Computed values

Compound; Space group; Case; Functional; Result
Ga4TeSeS2; Cm; +1% biaxial strain in the (100) plane; r2SCAN+D3(BJ); "maximum first-shell bond length around tellurium 2.630 Å; strain perpendicular to the (100) plane -0.604 %"
RhCuTe4; P2/m; pressure: 4 GPa; DFT-r2SCAN; "maximum first-shell bond length around tellurium 2.912 Å; ΔV/V_0 -9.015 %"
SiTe; C2; +0.5% uniaxial deformation along [100]; HSE06+D3; "maximum first-shell bond length around tellurium 2.524 Å; avg. transverse strain ε_T -0.197 %"